First-principles data

Bi(NO3)3 in P2_1/c by r2SCAN+rVV10 => E_above_hull 0.0 meV per atom, cohesive energy 3.82 eV per atom, ρ_calc 3.93 g/cc, formation energy with SOC -0.500 eV per atom
C6H20CuN4O6 in P-1 by r2SCAN+rVV10 => E_above_hull 100 meV per atom, cohesive energy 4.15 eV per atom, ρ_calc 1.73 g/cc
C8H18O4S4 in C2/c by r2SCAN+rVV10 => E_above_hull 127 meV per atom, cohesive energy 4.09 eV per atom, ρ_calc 1.54 g/cc
TiSn7O16 in Immm by DFT-r2SCAN => E_above_hull 15 meV per atom, cohesive energy 5.08 eV per atom, ρ_calc 6.61 g/cc, formation energy with SOC -2.030 eV per atom
Zn2VO4 in C2/m by r2SCAN+U => E_above_hull 73 meV per atom, ρ_calc 5.58 g/cc; vs experiment: Zn2VO4 (Fd-3m): density 5200 kg/m³
Cs2NaGdI6 in Fm-3m by r2SCAN+rVV10 => E_above_hull 11 meV per atom, cohesive energy 3.24 eV per atom, ρ_calc 4.47 g/cc, formation energy with SOC -1.656 eV per atom
Ra2YbSbO6 in Fm-3m by DFT-r2SCAN => E_above_hull 0.0 meV per atom, cohesive energy 5.23 eV per atom, ρ_calc 9.21 g/cc
RbTaOI4 in C2 by r2SCAN+rVV10 => E_above_hull 25 meV per atom, cohesive energy 3.92 eV per atom, ρ_calc 5.60 g/cc, formation energy with SOC -1.363 eV per atom
Sr4RhBr5 in C2/m by r2SCAN+rVV10 => E_above_hull 68 meV per atom, cohesive energy 3.91 eV per atom, ρ_calc 4.15 g/cc
triclinic bismuth niobate by DFT-r2SCAN => E_above_hull 8 meV per atom, cohesive energy 5.64 eV per atom, ρ_calc 7.36 g/cc, formation energy with SOC -2.215 eV per atom; vs experiment: BiNbO4 (phase not stated): density 7.297 g/cm³ (from XRD lattice parameters)
C13H13NO6 in P-1 by r2SCAN+rVV10 => E_above_hull 326 meV per atom, cohesive energy 4.90 eV per atom, ρ_calc 1.53 g/cc
KLi2MnBr6 in P-1 by r2SCAN+U+rVV10 => E_above_hull 61 meV per atom, ρ_calc 3.37 g/cc